Computed values

C40 CrSi2 [P6222] by PET-OMat (a learned potential that was trained on PBE), at its own relaxed structure and not DFT's -> unit-cell volume 106.8 Å³, number of formula units Z 3
cubic Zr-Rh compound ZrRh [Pm-3m] by DFT-PBE -> unit-cell volume (Z = 1) 35.76 Å³
W7Mo [R-3m] by revTPSS -> unit-cell volume (hexagonal axes, 48 atoms) 750.2 Å³
tetragonal Mo-Ru-Cu compound Mo2RuCu [P4mm] by DFT-r2SCAN -> unit-cell volume (Z = 1) 56.78 Å³
tetragonal zirconium vanadium nitride (ZrVN2) [P4/mmm] by MS2 (remark: doubtful) -> unit-cell volume (Z = 1) 43.34 Å³
orthorhombic hafnium zirconium niobium oxide (HfZrNb2O8) [Amm2] by PET-MAD-S 1.6 (machine-learned potential) -> unit-cell volume 259.5 Å³, number of formula units Z 2
Nb2Sn [I4/mmm] by DFT-r2SCAN -> unit-cell volume 114.8 Å³, number of formula units Z 2
rhombohedral scandium indium oxide (ScInO3) [R3c] by DFT-PBE -> unit-cell volume (hexagonal axes, Z = 6) 376.0 Å³
tetragonal cerium silver oxide (CeAgO) [P4/nmm] by DFT-PBEsol -> unit-cell volume 112.6 Å³, number of atoms in the cell 6, volume per atom 18.76 Å³
monoclinic SbNbTe5 [Pm] by PET-OMat-S (machine-learned potential) -> unit-cell volume 362.4 Å³, number of formula units Z 1, volume per atom 51.77 Å³
monoclinic Sr24W8PN31 [Cm] by r2SCANh -> unit-cell volume 2522 Å³, number of formula units Z 2
In2B3P2Sb3 [R3m] by DFT-PBEsol -> unit-cell volume (hexagonal axes, Z = 3) 618.4 Å³
Fe3Ge4 [C2/m] by DFT-r2SCAN -> unit-cell volume (14 atoms) 208.5 Å³
orthorhombic aluminium monoxycarbide [Pna21] by DFT-r2SCAN -> unit-cell volume 177.9 Å³, number of atoms in the cell 16
monoclinic Cd2Ge2AsP3 [C2] by DFT-r2SCAN -> unit-cell volume (16 atoms) 369.9 Å³
monoclinic Mg2Cd2HgSeTe4 [Cm] by DFT-r2SCAN -> unit-cell volume 666.4 Å³, number of atoms in the cell 20
orthorhombic Ta3O7F [Cmm2] by DFT-r2SCAN -> unit-cell volume (22 atoms) 265.3 Å³, volume per atom 12.06 Å³
orthorhombic magnesium cadmium telluride (MgCd2Te3) [Cmc21] by TM -> unit-cell volume (24 atoms) 815.3 Å³
rhombohedral cesium platinum selenide (CsPt2Se2) [R-3m] by HSEsol -> unit-cell volume (hexagonal axes) 858.0 Å³, number of formula units Z 6
cubic potassium palladium hydride (K2PdH6) [Fm-3m] by PET-OMAD-S (machine-learned potential) -> unit-cell volume 527.7 Å³, number of atoms in the cell 36, volume per atom 14.66 Å³
monoclinic Sc-Cr-W compound ScCr3W2 [Cm] by PET-OMat-S (machine-learned potential) -> unit-cell volume (Z = 2) 173.8 Å³
trigonal Tm2O2Te [P-3m1] by DFT-PBEsol -> unit-cell volume (5 atoms) 91.42 Å³
orthorhombic rubidium copper iodide (Rb3Cu2I5) [Immm] by DFT-r2SCAN -> unit-cell volume 749.6 Å³, number of formula units Z 2
BaMgCu2 [R3m] by r2SCAN+D3(BJ) -> unit-cell volume (hexagonal axes) 297.1 Å³, number of formula units Z 3